First-principles data

## L10 NiCu (P4/mmm)
r²SCAN results
smallest principal plasma frequency ħω_p: 6.13 eV
intermediate principal plasma energy normalized to the largest: 1
solar absorption efficiency of a flat surface: 32 %
light transmittance τ_v of a layer of thickness 10 nm under daylight illumination: 26 %
−ε_1/ε_2 at 633 nm: 0.41
R at 633 nm: 61 %